Computed values

HSE predicts that LiBe2AlTe4 (space group I-4) has a theoretical E_gap of 2.70 eV.
HSE predicts that ThZr2S4 (space group P2/m) has a theoretical E_gap of 0.00 eV.